Mn₂Ni₅Zn₂ (C2/m)
functional: r2SCAN
conventional cell volume: 212.2 Å³
number of formula units Z: 2

cubic strontium manganese trioxide
functional: r2SCAN+rVV10
cell volume V (5 atoms): 54.46 Å³

TiOsP (P6̄2m)
functional: MACE-MPA-0 (machine-learned potential)
unit cell volume: 124.8 Å³
number of formula units Z: 3

Mg6ZnSn (P4/mmm)
functional: LDA
volume of the unit cell: 166.1 Å³
number of formula units Z: 1

B₄P₂AsSb (R3m)
functional: PET-MAD-S 1.6 (machine-learned potential)
volume of the conventional unit cell (hexagonal axes, 24 atoms): 329.3 Å³
volume per atom: 13.72 Å³

RuAgCu₂ (P3m1)
functional: vdW-DF2
conventional cell volume (Z = 1): 61.22 Å³

SnMgO2 (P4mm)
functional: PBE+D3(BJ)
cell volume V (Z = 1): 68.37 Å³

iron thiochromite (Fd3̄m)
functional: PBEsol
unit cell volume (56 atoms): 913.0 Å³

FePd₆Bi (P4/mmm)
functional: r2SCAN
unit cell volume (8 atoms): 126.5 Å³
volume per atom: 15.81 Å³

Na2MgCl2Br2 (Cmmm)
functional: r2SCAN
unit cell volume: 359.1 Å³
number of atoms in the cell: 14

gallium orthovanadate (P2₁/c)
functional: r2SCAN
unit cell volume (24 atoms): 376.3 Å³

MgCdS₂ (P4̄m2)
functional: MACE-MPA-0+D3(BJ) (machine-learned potential)
cell volume V: 95.02 Å³
number of formula units Z: 1

TiMn3RuP4 (P21/m)
functional: r2SCAN+rVV10
volume of the conventional unit cell: 249.8 Å³
number of atoms in the cell: 18

RuPdAlGa (Pmmm)
functional: r2SCAN
cell volume: 54.69 Å³
number of atoms in the cell: 4

Ge₅C (P3m1)
functional: GFN1-xTB (tight binding)
unit cell volume: 123.7 Å³
number of atoms in the cell: 6
volume per atom: 20.62 Å³

tin dibromide (Pnma)
functional: optB86b-vdW
cell volume (12 atoms): 369.1 Å³
volume per atom: 30.76 Å³

CsTbZnO₃ (Cmcm)
functional: r2SCAN
cell volume V: 437.8 Å³
number of formula units Z: 4

Y₂Au₆Cd (I4/mmm)
functional: r2SCAN
volume of the conventional unit cell (Z = 2): 364.0 Å³

AgAl (P2₁3)
functional: r2SCAN
cell volume V (8 atoms): 132.7 Å³

Ru₅PtAg₄Cu₄ (P1̄)
functional: r2SCAN
unit cell volume (14 atoms): 200.1 Å³

Ba₂OsRhO₆ (R3̄)
functional: OFR2
cell volume V (hexagonal axes, Z = 3): 389.8 Å³
volume per atom: 12.99 Å³

Mn₂WO₅ (P1̄)
functional: r2SCAN+U
unit cell volume (16 atoms): 230.1 Å³
volume per atom: 14.38 Å³

Ca₂Mg₃Zn₃Ge₃ (P6̄2m)
functional: r2SCAN
volume of the unit cell (11 atoms): 225.1 Å³

h-boron nitride
functional: LDA
conventional cell volume (Z = 2): 34.37 Å³
volume per atom: 8.594 Å³